DFT results

RuCaSr2O6 (Fm-3m); DFT-r2SCAN; mean-field critical temperature: 239 K; TCW: 239 K; magnon bandwidth: 113 meV
ScZnGe2 (I4/mmm); DFT-r2SCAN; interband imaginary permittivity ε″ at 3 eV: 20; interband imaginary permittivity ε″ at 5 eV: 9.0
InZnPdRh (Pmmm); DFT-r2SCAN; ρλ product along the least favorable axis: 23.0 ×10⁻¹⁶ Ω m²
cattierite (CoS2); DFT-r2SCAN; g(EF): 0.32 per eV per atom
Pm-3m TiIr3(100) on Pnma CaSnO3(010); r2SCAN+rVV10 with HSE06 band edges (remark: this method failed a lab check: a barrier's change between two metals on one substrate); n-type SBH: 1.18 eV; p-type SBH: 3.03 eV
AlScBi2O6 (P21/c); DFT-r2SCAN; hole Fröhlich parameter αh: 2.86; E_bind of the hole polaron: 170 meV; hole effective mass including the polaron correction: 2.4 mₑ; mean LO phonon frequency ωLO: 57 meV
GaSrBa3 (P42/mnm); DFT-r2SCAN; Ga–Ga nearest-neighbor distance: 2.60 Å; first-neighbor distance r(Ba–Ga): 3.48 Å; first-neighbor distance r(Sr–Ga): 3.55 Å
P63mc BeO(11-20) on F-43m BP(110); r2SCAN+rVV10; work of separation (WoS): 0.0637 J m⁻²; shortest film–substrate distance: 1.54 Å; interface dipole: -1.49 eV